Computed values

Be6Mn8Si6O24SeS (P23) / TASK (remark: not the ground state) / magnetic moment: 40.00 μB per formula unit
Mn3Co3GaSi (P4mm) / PBEsol (remark: another spin order may be lower) / total spin moment: 8.30 μB per formula unit
MoPt2Zn (P4/mmm) / r²SCAN / net moment: 0.00 μB per formula unit
Pt₄Co₂Cu₃ (C2/m) / GAM (remark: another spin order may be lower) / net moment per formula unit: 5.31 μB
AcCl₂F (P6₃/mmc) / r2SCAN+rVV10 / net magnetic moment per formula unit: 0.00 μB
BaKSb (P6₃/mmc) / BEEF-vdW / net magnetic moment: 0.00 μB per formula unit
Sr₂SbCl (R3̄m) / HSE06 / net moment: 0.00 μB/formula unit
SnNiSr₇ (I4/mmm) / r²SCAN / magnetic moment per formula unit: 0.89 μB
Bi₄Al₃Ta₃ (C2/m) / r2SCAN+rVV10 / net magnetic moment: 0.00 μB/formula unit
ZrP (Fm-3m) / r²SCAN / magnetic moment per formula unit: 0.00 μB
Ni₅Co₃ (Cmmm) / r²SCAN / total spin moment per formula unit: 9.31 μB
Au₉CoAg₂ (C2/m) / HISS (remark: another spin order may be lower) / net magnetic moment: 2.04 μB per formula unit
beta-iron monoboride (Pnma) / PBEsol / magnetic moment per formula unit: 1.18 μB
Ge₃AsP₂ (C2/m) / rev-vdW-DF2 / magnetic moment: 0.00 μB/formula unit
BeIrOsRu (P4mm) / r²SCAN / net moment per formula unit: 0.00 μB
Co₂Mn₂TiZr (Pc) / LDA (remark: doubtful: the cells may be in different spin or electronic states, so their differences needn't come from the stated change) / net moment per formula unit: 0.11 μB
NiSbAsO₆ (P3̄1c) / r2SCAN+U / magnetic moment per formula unit: 0.00 μB
PdCoIr₂Si₂ (P3m1) / HSE06 (remark: another spin order may be lower) / magnetic moment per formula unit: 1.93 μB
VSe (P63/mmc) / TM (remark: not the ground state) / magnetic moment per formula unit: 2.76 μB
AuCu3-type Pb₃U (Pm3̄m) / HSE06 (remark: not the ground state) / total spin moment: 2.77 μB per formula unit
Sc₂GeTe (R3̄m) / r²SCAN / total spin moment per formula unit: 0.00 μB
Fe₅MnB₃ (C2/m) / r²SCAN / net magnetic moment: 14.30 μB/formula unit
Mo₃Na₂Te₄ (P1̄) / r²SCAN / magnetic moment: 0.00 μB/formula unit
RuSb₇As₂₄Te₄₈ (Cm) / r2SCAN+rVV10 / magnetic moment per formula unit: 0.00 μB
Al₈Fe₄Hf (I4/mmm) / LDA / total magnetic moment: 4.18 μB per formula unit
Ca2CeIr (Cmcm) / PBEsol (remark: another spin order may be lower) / net moment per formula unit: 0.91 μB
Sc3ZrP4 (Cmmm) / r²SCAN / magnetic moment: 0.00 μB per formula unit
Nb₃Ta₃Ce₂S₁₂ (P6̄2m) / r²SCAN (remark: the magnetic order is undecided) / total spin moment per formula unit: 0.00 μB
MnCoScGe₂ (F222) / r²SCAN (remark: another spin order may be lower) / net magnetic moment: 3.97 μB per formula unit
Sr3Ni2O6 (I4/mmm) / r²SCAN / total spin moment: 0.00 μB per formula unit
TiVN2 (Pmmn) / r²SCAN / magnetic moment: 0.00 μB/formula unit
Ni₈PbTl₇Na₈F₄₈ (P312) / HSE06 (remark: the magnetic order is undecided) / net moment: 1.00 μB/formula unit